| crystal | symmetry | functional | remark | result | experiment |
|---|---|---|---|---|---|
| SbNSe | P21/c | r2SCAN+rVV10 shifted to the HSE06 gap | - | RI at 589 nm (along a) 2.32; refractive index n along [010] at λ = 589 nm 3.14; refractive index at 589 nm normal to the ab plane 3.26 | - |
| Na2Ni(SeO4)2 | P-1, No. 2 | r2SCAN+U shifted to the HSE06 gap | - | refractive index n for 589 nm light polarised at 31° to the c axis 1.65; refractive index at 589 nm in a direction 47° from the a axis 1.71; refractive index n at 40° from [010] (λ = 589 nm) 1.76 | - |
| K3VS4 | Pnma, No. 62 | r2SCAN+rVV10 shifted to the HSE06 gap | - | RI at 589 nm (along a) 2.38; refractive index n along [010] at λ = 589 nm 2.42; refractive index at 589 nm for light polarized along c 2.36 | - |
| Cu2O(PO4) | Pnnm | r2SCAN shifted to the HSE06 gap | - | RI at 589 nm (along a) 4.56; refractive index n along [010] at λ = 589 nm 2.45; refractive index at 589 nm for light polarized along c 1.73 | - |
| CsCdCmSe3 | Cmcm, No. 63 | r2SCAN+rVV10 shifted to the HSE06 gap | - | RI at 589 nm (along a) 2.55; refractive index n along [010] at λ = 589 nm 2.39; refractive index at 589 nm for light polarized along c 2.56 | - |
| PbGeP2 | I-42d | DFT-PBEsol | doubtful: two programs disagree under PBEsol | refractive index n (λ = 589 nm) 4.515 | - |
| C22H34CoN2O20Zn | P-1 | r2SCAN+U+rVV10 shifted to the HSE06 gap | - | refractive index at 589 nm in a direction 27° from the a axis 1.52; refractive index n at 28° from [010] (λ = 589 nm) 1.80; refractive index n for 589 nm light polarised at 24° to the c axis 1.82 | - |
| BaOs2O8 | C2/m, No. 12 | r2SCAN+rVV10 shifted to the HSE06 gap | - | refractive index at 589 nm in a direction 30° from the a axis 2.15; refractive index n along [010] at λ = 589 nm 2.19; refractive index n for 589 nm light polarised at 48° to the c axis 2.32 | - |
| Ba3(BO3)(PO4) | P63mc | r2SCAN shifted to the HSE06 gap | - | refractive index for 589 nm light polarised normal to the c axis 1.73; refractive index at 589 nm for light polarized along c 1.72 | - |
| Ag2MgF8 | P21/c | r2SCAN shifted to the HSE06 gap | - | refractive index n along [010] at λ = 589 nm 1.50; refractive index at 589 nm in a direction 45° from the a axis 1.91; refractive index n for 589 nm light polarised at 26° to the c axis 1.98 | - |
| La4N2Se3 | C2/c, No. 15 | r2SCAN+rVV10 shifted to the HSE06 gap | - | refractive index n for 589 nm light polarised at 44° to the c axis 2.72; refractive index n along [010] at λ = 589 nm 2.79; refractive index at 589 nm in a direction 44° from the a axis 2.81 | - |
| KHgF | P4/nmm, No. 129 | r2SCAN+rVV10 shifted to the HSE06 gap | - | refractive index for 589 nm light polarised normal to the c axis 3.46; refractive index at 589 nm for light polarized along c 2.28 | - |
| C2H6N10 | P-1, No. 2 | r2SCAN+rVV10 shifted to the HSE06 gap | - | refractive index n at 31° from [010] (λ = 589 nm) 1.47; refractive index n for 589 nm light polarised at 13° to the c axis 1.81; refractive index at 589 nm in a direction 39° from the a axis 1.83 | - |
| Co2Ti3P6TeO24 | R3, No. 146 | r2SCAN+U shifted to the HSE06 gap | - | refractive index for 589 nm light polarised normal to the c axis 1.85; refractive index at 589 nm for light polarized along c 0.46 | - |
| ζ-Nb2O5 | - | r2SCAN shifted to the HSE06 gap | - | refractive index at 589 nm in a direction 52° from the a axis 2.28; refractive index n along [010] at λ = 589 nm 2.38; refractive index n for 589 nm light polarised at 37° to the c axis 2.49 | refractive index = 2.64 (B, at 632.8 nm) |
| LiSrRhF6 | P312 | r2SCAN shifted to the HSE06 gap | - | refractive index for 589 nm light polarised normal to the c axis 1.55; refractive index at 589 nm for light polarized along c 1.54 | - |